First-principles data

According to DFT-HSE06, a substitutional B impurity at the Si site adjacent to H at an interstitial site (B_{Si}–Hᵢ) in beta-silicon nitride has a metastable transition level above valence band (0/-1) of 5.13 eV, a metastable transition level below conduction band (0/-1) of 0.64 eV, a metastable transition level above valence band (-1/-2) of 3.10 eV and a metastable transition level below conduction band (-1/-2) of 2.67 eV.
At the DFT-HSE06 level, a substitutional Mg impurity at the Hf site adjacent to a substitutional N impurity at the O site (Mg_{Hf}–N_{O}) in baddeleyite-type hafnia (remark: the host may rearrange around Mg_Hf–N_O(+5); Mg_Hf–N_O(+5) may not be converged) shows a metastable transition level above valence band (+5/+4) of 0.83 eV and a metastable transition level below conduction band (+5/+4) of 4.86 eV.
At the DFT-HSE06 level, a substitutional La impurity at the Zr site adjacent to a substitutional Mg impurity at the Zr site (La_{Zr}–Mg_{Zr}) in monoclinic zirconium dioxide shows a metastable transition level above valence band (-2/-3) of 1.70 eV and a metastable transition level below conduction band (-2/-3) of 3.51 eV.